Computed values

[r2SCAN+U] CuNiV4O12 (copper nickel vanadium oxide) [P-1, triclinic]: ρ = 4.31 g cm⁻³
[r2SCAN meta-GGA] Ta-Mo-Ga compound Ta2MoGa [P4/mmm, tetragonal]: stiffness coefficient c11 = 292 GPa, stiffness coefficient c12 = 176 GPa, stiffness coefficient c13 = 148 GPa, stiffness coefficient c33 = 342 GPa, stiffness coefficient c44 = 110 GPa, stiffness coefficient c66 = 106 GPa
[revPBE0] Ag2ZnSiO4 [Pc], -1.5% biaxial strain in the (001) plane: calculated min. direct gap = 3.156 eV
[r2SCAN+U+rVV10] V2ICl5 [P1, triclinic]: energy offset ΔE to the next same-spin valence band = 0.03 eV
[r2SCAN meta-GGA] PrRuSi2 (praseodymium ruthenium silicide) [P21/m, monoclinic]: rms atomic displacement of praseodymium per Cartesian direction at 298 K = 0.071 angstrom, rms atomic displacement of ruthenium per Cartesian direction at 298 K = 0.061 angstrom, rms atomic displacement of silicon per Cartesian direction at 298 K = 0.073 angstrom
[rev-vdW-DF2] Bi3ScSb2S9 [P3m1, trigonal]: volume per atom = 24.7 Å³ per atom
[r2SCAN meta-GGA] Sc5AsS5 [C2/m, monoclinic]: stiffness coefficient c46 = -0.9 GPa
[r2SCAN+rVV10] Cs-Na-In-Bi compound Cs2NaInBi2 [Ibam, orthorhombic]: energy above hull (E_hull) = 0.0 meV atom⁻¹, cohesive energy of the solid = 2.31 eV per atom, ρ = 5.61 g cm⁻³, E_form (SOC) = -0.564 eV per atom